{"formula": "MgHfTe2IBr", "sg": "P3m1", "case": "gap: own, wavelength: 193, period: 100, width: 30, height: 150", "xc": "r2SCAN+D4, with independent particles", "n_film(193 nm)": 2.36, "optical constant k of the film at 193 nm": 1.27}
{"formula": "rhombohedral Bi4SeS2", "sg": "R-3m", "case": "gap: HSE06, wavelength: 193, period: 100, width: 30, height: 150", "xc": "r2SCAN, with independent particles", "n_film(193 nm)": 0.78, "optical constant k of the film at 193 nm": 1.52}